Calculated properties

r²SCAN+rVV10 run on BeGaAsTe [P3m1] finished: density = 5.19 g/cm³, energy above competing phases = 26 meV/atom, cohesive energy = 3.55 eV/atom
r²SCAN run on TiNi2 intermetallic [No. 139] finished: density = 7.52 g/cm³, energy above competing phases = 68 meV/atom, cohesive energy = 5.04 eV/atom, states at Fermi level = 0.78 per eV per atom